crystal & space group & method & remark & result \\
\hline
hexagonal O$_{2}$Sc$_{2}$Te & P6$_{3}$/mmc & r2SCAN+rVV10 & - & cell volume 157.1 Å³; number of formula units Z 2; volume per atom 15.71 Å³ \\
rhombohedral BN$_{4}$SbSi & R3 & r²SCAN & - & cell volume (hexagonal axes) 306.5 Å³; number of formula units Z 3; volume per atom 14.59 Å³ \\
orthorhombic Cu$_{2}$In$_{2}$S$_{5}$Zn & C222$_{1}$ & HSE & - & cell volume (40 atoms) 848.4 Å³ \\
orthorhombic Al$_{7}$GeMgSc$_{3}$ & Pmmm & r²SCAN & - & cell volume (12 atoms) 208.7 Å³ \\
orthorhombic ordered Mg$_{0.5}$Cd$_{0.5}$S$_{0.75}$Te$_{0.25}$ & Cmmm & MS-PBEl & - & cell volume (16 atoms) 343.7 Å³ \\
monoclinic Ba$_{2}$Co$_{3}$Cu$_{2}$Ir & Pm & HSE & doubtful & cell volume (8 atoms) 179.4 Å³ \\
tetragonal MgMo$_{2}$Rh$_{3}$ & P4/mmm & MS-B86bl & - & cell volume (6 atoms) 87.94 Å³ \\
orthorhombic Mo$_{4}$Nb$_{2}$PtRu & Pmmm & GGA-PBEsol & - & cell volume 125.0 Å³; number of atoms in the cell 8; volume per atom 15.62 Å³ \\
AgAsSe2 & R-3m & r2SCAN0 & - & cell volume (hexagonal axes, Z = 3) 256.2 Å³; volume per atom 21.35 Å³ \\
tetragonal BaNb$_{7}$O$_{9}$ & P4/mmm & GGA-PBEsol & - & cell volume (17 atoms) 215.5 Å³ \\
tetragonal AlFeMn & P4/nmm & r2SCAN+rVV10 & - & cell volume (6 atoms) 79.44 Å³ \\
tetragonal F$_{7}$Sc$_{2}$Tl & I4/mmm & r²SCAN & - & cell volume 271.8 Å³; number of atoms in the cell 20; volume per atom 13.59 Å³ \\
monoclinic Li$_{5}$CmO$_{5}$ & C2/m & r²SCAN & - & cell volume 239.4 Å³; number of atoms in the cell 22 \\
InAuSn & I4/mmm & r²SCAN & - & cell volume (Z = 4) 279.5 Å³; volume per atom 23.29 Å³ \\
tetragonal AlMgMn$_{2}$Ni$_{4}$ & P4/mmm & r²SCAN & - & cell volume 99.84 Å³; number of formula units Z 1 \\
MgZn4S5 & I-4 & r²SCAN & - & cell volume 403.2 Å³; number of atoms in the cell 20; volume per atom 20.16 Å³ \\